[r2SCAN] Nb2WCo4Ag [Pmmm]: unit cell volume = 107.2 Å³, number of formula units Z = 1, volume per atom = 13.40 Å³
[r2SCAN] Mn2Rh3Sb [P-3m1]: unit cell volume (6 atoms) = 89.88 Å³, volume per atom = 14.98 Å³
[SevenNet-l3i5 (machine-learned potential)] rock-salt NaF: unit cell volume = 103.7 Å³, number of atoms in the cell = 8
[PBEsol] Fe7Pt [P4/mmm]: unit cell volume (Z = 1) = 94.38 Å³, volume per atom = 11.80 Å³
[r2SCAN] CaMg2Bi2 [P-3m1]: unit cell volume (5 atoms) = 150.4 Å³, volume per atom = 30.07 Å³
[HSE06] Ag2GaAl2 [P-3m1]: unit cell volume = 91.20 Å³, number of formula units Z = 1, volume per atom = 18.24 Å³
[r2SCAN] CuNiZn2 [P4/mmm]: unit cell volume (Z = 1) = 48.11 Å³
[PBEsol] YSc2N3 [P4/nmm]: unit cell volume = 147.4 Å³, number of atoms in the cell = 12